Computed values

At the r2SCAN+rVV10 level, lead titanate (PbTiO$_3$) (R-3) (at T = 300 K) shows a lattice thermal conductivity of 4.8 W/(m K), an isotopically pure lattice thermal conductivity of 4.8 W/(m K), a lattice thermal conductivity in 100 nm grains of 3.3 W/(m K), a lattice thermal diffusivity of 2.2 mm²/s, an isochoric heat capacity of 2.15 MJ/(m³ K) and a heat capacity weighted anharmonic linewidth percent of frequency of 3.7. Experimentally, PbTiO3 (P4mm) has a thermal conductivity of 2 W/(m K) (single crystal).
At the r2SCAN level, As3 Cu2 P1 Si2 (C2) (at T = 300 K) (remark: metallic, and in good metals electrons carry most of the heat; the lattice part leaves out scattering by electrons, so may be too high) shows a lattice thermal conductivity (a) of 11 W/(m K), a lattice thermal conductivity (b) of 11 W/(m K) and a lattice thermal conductivity (c) of 8.2 W/(m K).
According to r2SCAN, delafossite AgRhO$_2$ (R-3m) (at T = 300 K) has a lattice thermal conductivity (a) of 72 W/(m K), a lattice thermal conductivity (b) of 72 W/(m K) and a lattice thermal conductivity (c) of 39 W/(m K).
At the r2SCAN+U level, Bi1 Mn1 O6 W1 (Cc) (at T = 300 K) shows a lattice thermal conductivity of 1.9 W/(m K), an isotopically pure lattice thermal conductivity of 1.9 W/(m K), a lattice thermal conductivity in 100 nm grains of 1.6 W/(m K), a lattice thermal diffusivity of 0.77 mm²/s, an isochoric heat capacity of 2.46 MJ/(m³ K) and a heat capacity weighted anharmonic linewidth percent of frequency of 3.5.
According to r2SCAN+U, Cu2CoSiO5 (C2/m) (at 300 K) has a lattice thermal conductivity of 3.8 W/(m K), an isotopically pure lattice thermal conductivity of 3.8 W/(m K), a lattice thermal conductivity in 100 nm grains of 2.5 W/(m K), a lattice thermal diffusivity of 1.4 mm²/s, an isochoric heat capacity of 2.65 MJ/(m³ K) and a heat capacity weighted anharmonic linewidth percent of frequency of 4.0.
At the r2SCAN level, Ga2 Gd4 O9 (P2$_1$/c) (at T = 600 K) shows a lattice thermal conductivity (a) of 1.7 W/(m K), a lattice thermal conductivity (b) of 1.5 W/(m K) and a lattice thermal conductivity (c) of 1.4 W/(m K).
According to r2SCAN, Al2 O7 Rb2 Sb2 (P-3m1) (at T = 300 K) has a lattice thermal conductivity (a) of 3.8 W/(m K), a lattice thermal conductivity (b) of 3.8 W/(m K) and a lattice thermal conductivity (c) of 1.6 W/(m K).
According to r2SCAN+rVV10, P2 Sr2 Zn1 (Ibam) (at T = 600 K) has a lattice thermal conductivity (a) of 1.5 W/(m K), a lattice thermal conductivity (b) of 1.3 W/(m K) and a lattice thermal conductivity (c) of 1.6 W/(m K).
At the r2SCAN+rVV10 level, chalcopyrite MgSnAs$_2$ (at T = 300 K) shows a lattice thermal conductivity of 13 W/(m K), an isotopically pure lattice thermal conductivity of 13 W/(m K), a lattice thermal conductivity in 100 nm grains of 4.8 W/(m K), a lattice thermal diffusivity of 9.3 mm²/s, an isochoric heat capacity of 1.41 MJ/(m³ K) and a heat capacity weighted anharmonic linewidth percent of frequency of 0.76.
According to r2SCAN, hexagonal FeGe (P6/mmm) (at 300 K) (remark: metallic, and in good metals electrons carry most of the heat; the lattice part leaves out scattering by electrons, so may be too high) has a lattice thermal conductivity of 8.7 W/(m K), an isotopically pure lattice thermal conductivity of 9.0 W/(m K), a lattice thermal conductivity in 100 nm grains of 6.5 W/(m K), a lattice thermal diffusivity of 3.3 mm²/s, an isochoric heat capacity of 2.62 MJ/(m³ K) and a heat capacity weighted anharmonic linewidth percent of frequency of 1.2.
According to r2SCAN, Au3 P7 Sn1 (P2$_1$/m) (at T = 300 K) has a lattice thermal conductivity (a) of 1.6 W/(m K), a lattice thermal conductivity (b) of 1.4 W/(m K) and a lattice thermal conductivity (c) of 1.5 W/(m K).
At the r2SCAN+rVV10 level, Ba4 Ge1 I4 (C2/m) (at T = 300 K) shows a lattice thermal conductivity (a) of 0.63 W/(m K), a lattice thermal conductivity (b) of 1.3 W/(m K) and a lattice thermal conductivity (c) of 0.76 W/(m K).
According to r2SCAN, Ba3 Mg1 O9 Ru2 (P-3m1) (at T = 600 K) has a lattice thermal conductivity of 3.3 W/(m K), an isotopically pure lattice thermal conductivity of 3.3 W/(m K), a lattice thermal conductivity in 100 nm grains of 2.6 W/(m K), a lattice thermal diffusivity of 1.1 mm²/s, an isochoric heat capacity of 2.99 MJ/(m³ K) and a heat capacity weighted anharmonic linewidth percent of frequency of 4.2.
At the r2SCAN level, stranskiite (CuZn$_2$(AsO$_4$)$_2$) (at T = 300 K) shows a lattice thermal conductivity (a) of 7.3 W/(m K), a lattice thermal conductivity (b) of 6.0 W/(m K) and a lattice thermal conductivity (c) of 4.5 W/(m K).
According to r2SCAN+U, MgNiPt2O6 (Cmmm) (at 300 K) has a lattice thermal conductivity (a) of 29 W/(m K), a lattice thermal conductivity (b) of 22 W/(m K) and a lattice thermal conductivity (c) of 42 W/(m K).
At the r2SCAN level, ordered Mg$_{0.5}$Zn$_{0.5}$O (Pmc2$_1$) (at T = 300 K) shows a lattice thermal conductivity (a) of 38 W/(m K), a lattice thermal conductivity (b) of 28 W/(m K) and a lattice thermal conductivity (c) of 32 W/(m K).
At the r2SCAN level, TiFeRhAl (F-43m) (at 600 K) shows a lattice thermal conductivity of 17 W/(m K), an isotopically pure lattice thermal conductivity of 18 W/(m K), a lattice thermal conductivity in 100 nm grains of 13 W/(m K), a lattice thermal diffusivity of 5.6 mm²/s, an isochoric heat capacity of 3.08 MJ/(m³ K) and a heat capacity weighted anharmonic linewidth percent of frequency of 0.51.
According to r2SCAN+U, Hf2 Mo1 O6 (P-1) (at T = 300 K) has a lattice thermal conductivity (a) of 25 W/(m K), a lattice thermal conductivity (b) of 16 W/(m K) and a lattice thermal conductivity (c) of 18 W/(m K).
At the r2SCAN level, Ge1 Na2 O4 Yb1 (I-42m) (at T = 300 K) shows a lattice thermal conductivity of 6.1 W/(m K), an isotopically pure lattice thermal conductivity of 6.2 W/(m K), a lattice thermal conductivity in 100 nm grains of 4.0 W/(m K), a lattice thermal diffusivity of 2.7 mm²/s, an isochoric heat capacity of 2.25 MJ/(m³ K) and a heat capacity weighted anharmonic linewidth percent of frequency of 2.0.
At the r2SCAN+rVV10 level, KSnAs (P63mc) (at 300 K) shows a lattice thermal conductivity (a) of 4.0 W/(m K), a lattice thermal conductivity (b) of 4.0 W/(m K) and a lattice thermal conductivity (c) of 2.2 W/(m K).
According to r2SCAN, O19 Os4 Sr7 (C2/m) (at T = 300 K) has a lattice thermal conductivity of 1.8 W/(m K), an isotopically pure lattice thermal conductivity of 1.8 W/(m K), a lattice thermal conductivity in 100 nm grains of 1.5 W/(m K), a lattice thermal diffusivity of 0.70 mm²/s, an isochoric heat capacity of 2.56 MJ/(m³ K) and a heat capacity weighted anharmonic linewidth percent of frequency of 3.0.
At the r2SCAN level, Al12 Ca1 O27 Si4 (P-3) (at T = 300 K) shows a lattice thermal conductivity of 9.1 W/(m K), an isotopically pure lattice thermal conductivity of 9.2 W/(m K), a lattice thermal conductivity in 100 nm grains of 6.3 W/(m K), a lattice thermal diffusivity of 3.1 mm²/s, an isochoric heat capacity of 2.92 MJ/(m³ K) and a heat capacity weighted anharmonic linewidth percent of frequency of 1.0.
According to r2SCAN, Ag1 Cu2 P1 S4 (I-42m) (at T = 300 K) has a lattice thermal conductivity (a) of 1.1 W/(m K), a lattice thermal conductivity (b) of 1.1 W/(m K) and a lattice thermal conductivity (c) of 0.92 W/(m K).
At the r2SCAN level, lithium magnesium orthosilicate (Li$_2$MgSiO$_4$) (P2$_1$/c) (at T = 600 K) shows a lattice thermal conductivity of 5.3 W/(m K), an isotopically pure lattice thermal conductivity of 5.3 W/(m K), a lattice thermal conductivity in 100 nm grains of 4.2 W/(m K), a lattice thermal diffusivity of 1.5 mm²/s, an isochoric heat capacity of 3.51 MJ/(m³ K) and a heat capacity weighted anharmonic linewidth percent of frequency of 3.8.